Q: What does LDA give for Te2W (Pnma)?
A: The unit cell volume (12 atoms) is 297.6 Å³ and the volume per atom is 24.80 Å³.

Q: What does r²SCAN give for AsRu (P63mc)?
A: The unit cell volume is 80.58 Å³, the number of formula units Z is 2 and the volume per atom is 20.14 Å³.

Q: What does r2SCAN+D4 give for Cl3O2Sb (C2/c)?
A: The unit-cell volume (24 atoms) is 609.8 Å³ and the volume per atom is 25.41 Å³.

Task: estimate the PBE result for IrPtW2 (Pmm2).
Answer: cell volume (4 atoms) 61.31 Å³